Calculated properties

Within SOGGA11, Fe substituting for Ir in Ca4IrO6 (space group R-3c) (1 in 4) is found to have a net magnetic moment of the simulation cell (spin only) of 5 μ_B and a maximum local spin moment of 1.768 μ_B. W substituting for Si (site 4 of 5) in 15R-SiC (space group R3m) (1 in 35) was studied in r2SCAN+D3(BJ), where its net magnetic moment of the simulation cell (spin only) equals 2 μ_B and its maximum local spin moment equals 0.893 μ_B. Within r2SCAN+rVV10, a titanium atom occupying an arsenic lattice site in AsBr6Fr2Na (space group Fm-3m, cubic) (on 1 of 4 sublattice sites) is found to have a net magnetic moment of the simulation cell (spin only) of 1 μ_B and a maximum local spin moment of 0.935 μ_B. A phosphorus atom occupying a sulfur lattice site (site 1 of 2) in Cd7S4Se3 (space group R3, rhombohedral) (on 1 of 8 sublattice sites) was studied in LDA (remark: doubtful), where its net magnetic moment of the simulation cell (spin only) equals 0.000 μ_B and its maximum local spin moment equals 0.000 μ_B. Within r2SCAN, Sb substituting for Te (site 1 of 2) in Ag2Ga2STe3 (space group C2) (1 in 12) is found to have a net magnetic moment of the simulation cell (spin only) of 1 μ_B and a maximum local spin moment of 0.256 μ_B. A gallium atom occupying a magnesium lattice site (6-fold site) in magnesium orthosilicate (Mg2SiO4) (space group Cmc21, orthorhombic) (on 1 of 12 sublattice sites) was studied in r2SCAN+rVV10, where its net magnetic moment of the simulation cell (spin only) equals 1 μ_B and its maximum local spin moment equals 0.239 μ_B. Ni substituting for Ag in AgCu2PS4 (space group Pmn21) (1 in 4) was studied in vdW-DF-C09, where its net magnetic moment of the simulation cell (spin only) equals 1 μ_B and its maximum local spin moment equals 0.667 μ_B. Within PBEsol, a copper atom occupying a zinc lattice site in In2S2Se2Zn (space group P1, triclinic) (on 1 of 5 sublattice sites) (remark: doubtful: the moment doesn't fit the electron count, so bands are partly filled on this k-mesh) is found to have a net magnetic moment of the simulation cell (spin only) of 0.561 μ_B and a maximum local spin moment of 0.157 μ_B. Within PBEsol, neutral antisite manganese on the magnesium sublattice in Mg3MnN3 (space group P3, trigonal) (periodic cell with 42 atoms) is found to have a net magnetic moment of the simulation cell (spin only) of 5 μ_B and a maximum local spin moment of 3.314 μ_B. A neutral Te vacancy in Ba2La2CoTe2O12 (space group R-3) (38-atom cell) was studied in r2SCAN (remark: doubtful: the run may have ended in a false, metastable or unconverged electronic or spin state), where its net magnetic moment of the simulation cell (spin only) equals 8 μ_B and its maximum local spin moment equals 2.861 μ_B.